First-principles data

- Sr₂NiRh₄Sb₃ (space group P4̄m2): r2SCAN convex hull distance ΔE_hull 22 meV/atom, E_coh per atom 4.41 eV/atom, total DOS at the Fermi energy 0.60 per eV per atom, γ_bare 14.1 mJ/(mol K²), calculated density 8.07 g/cm³, energy of formation including the spin-orbit interaction -0.639 eV/atom
- Rb₂Pt₃CmS₆ (space group Fmmm): r2SCAN+rVV10 convex hull distance ΔE_hull 43 meV/atom, E_coh per atom 4.68 eV/atom, total DOS at the Fermi energy 0.17 per eV per atom, γ_bare 0.47 ×10⁻⁴ k_B/K per atom, calculated density 6.70 g/cm³, total magnetization 6.02 μB per formula unit
- Ti₃Pt₂Ga₄ (space group C2/m): r2SCAN convex hull distance ΔE_hull 14 meV/atom, E_coh per atom 4.84 eV/atom, total DOS at the Fermi energy 0.35 per eV per atom, γ_bare 7.38 mJ/(mol K²), calculated density 9.64 g/cm³, energy of formation including the spin-orbit interaction -0.749 eV/atom
- Ba5Au3 (space group C2/m): r2SCAN convex hull distance ΔE_hull 25 meV/atom, E_coh per atom 3.15 eV/atom, total DOS at the Fermi energy 0.90 per eV per atom, γ_bare 17.04 mJ/(mol K²), calculated density 6.76 g/cm³, energy of formation including the spin-orbit interaction -0.600 eV/atom
- SrCa₂Mg (space group P4mm): r2SCAN convex hull distance ΔE_hull 32 meV/atom, E_coh per atom 1.94 eV/atom, total DOS at the Fermi energy 1.05 per eV per atom, γ_bare 9.88 mJ/(mol K²), calculated density 1.98 g/cm³
- Na2PuZr2S6 (space group C2/m): r2SCAN convex hull distance ΔE_hull 30 meV/atom, E_coh per atom 4.96 eV/atom, total DOS at the Fermi energy 0.33 per eV per atom, γ_bare 8.6 mJ/(mol K²), calculated density 4.33 g/cm³, energy of formation including the spin-orbit interaction -1.821 eV/atom
- Sc₂Mn₂Si₂C (space group I4/mmm): r2SCAN convex hull distance ΔE_hull 53 meV/atom, E_coh per atom 5.06 eV/atom, total DOS at the Fermi energy 0.52 per eV per atom, γ_bare 8.54 mJ/(mol K²), calculated density 4.25 g/cm³
- La6MgZn2 (space group Immm): r2SCAN convex hull distance ΔE_hull 62 meV/atom, E_coh per atom 3.27 eV/atom, total DOS at the Fermi energy 1.28 per eV per atom, γ_bare 27.09 mJ/(mol K²), calculated density 5.73 g/cm³
- TiW6Cr (space group P4/mmm): r2SCAN convex hull distance ΔE_hull 74 meV/atom, E_coh per atom 6.98 eV/atom, total DOS at the Fermi energy 0.38 per eV per atom, γ_bare 7.12 mJ/(mol K²), calculated density 16.3 g/cm³, energy of formation including the spin-orbit interaction 0.023 eV/atom
- Pd₂PtAl (space group I4/mcm): r2SCAN convex hull distance ΔE_hull 10 meV/atom, E_coh per atom 5.05 eV/atom, total DOS at the Fermi energy 0.56 per eV per atom, γ_bare 5.28 mJ/(mol K²), calculated density 12.4 g/cm³, energy of formation including the spin-orbit interaction -0.665 eV/atom
- Li₂Pd₂Cd₂InSn (space group P4̄m2): r2SCAN convex hull distance ΔE_hull 0.0 meV/atom, E_coh per atom 2.87 eV/atom, total DOS at the Fermi energy 0.26 per eV per atom, γ_bare 4.88 mJ/(mol K²), calculated density 8.21 g/cm³, energy of formation including the spin-orbit interaction -0.472 eV/atom
- Au₁₂Ge (space group Im3̄): r2SCAN convex hull distance ΔE_hull 81 meV/atom, E_coh per atom 3.38 eV/atom, total DOS at the Fermi energy 0.36 per eV per atom, γ_bare 10.9 mJ/(mol K²), calculated density 17.39 g/cm³, energy of formation including the spin-orbit interaction 0.083 eV/atom
- Nb₄InC₂Se (space group P6̄m2): r2SCAN convex hull distance ΔE_hull 43 meV/atom, E_coh per atom 6.37 eV/atom, total DOS at the Fermi energy 0.37 per eV per atom, γ_bare 7.04 mJ/(mol K²), calculated density 8.00 g/cm³
- Bi2HgPuO8 (space group Cmmm): r2SCAN convex hull distance ΔE_hull 86 meV/atom, E_coh per atom 4.02 eV/atom, total DOS at the Fermi energy 0.12 per eV per atom, γ_bare 3.5 mJ/(mol K²), calculated density 9.04 g/cm³, energy of formation including the spin-orbit interaction -1.401 eV/atom
- BaCa₄ (space group Immm): r2SCAN convex hull distance ΔE_hull 23 meV/atom, total DOS at the Fermi energy 0.75 per eV per atom, γ_bare 8.80 mJ/(mol K²), calculated density 2.05 g/cm³
- Ir₄Ag₂B₃ (space group Amm2): r2SCAN convex hull distance ΔE_hull 21 meV/atom, E_coh per atom 6.05 eV/atom, total DOS at the Fermi energy 0.30 per eV per atom, γ_bare 6.39 mJ/(mol K²), calculated density 15 g/cm³, energy of formation including the spin-orbit interaction -0.164 eV/atom